With PET-OMat-S (machine-learned potential), we obtain for SnGeSi₄ (I4̄m2) a unit cell volume (12 atoms) of 278.1 Å³.
Calculations on Ag₃Au₃TaNbS₈ (C222) with PET-MAD-S 1.6 (machine-learned potential) yield a conventional cell volume (32 atoms) of 856.9 Å³.
With MACE-MPA-0+D3(BJ) (machine-learned potential), we obtain for CaAl₂ZrO₆ (calcium aluminum zirconium oxide) (P4/mmm) a volume of the unit cell of 97.81 Å³, a number of formula units Z of 1 and a volume per atom of 9.781 Å³.
Calculations on YScGa₂O₆ (yttrium scandium gallium oxide) (P3̄) with HSE06 yield a volume of the conventional unit cell of 346.6 Å³ and a number of atoms in the cell of 30.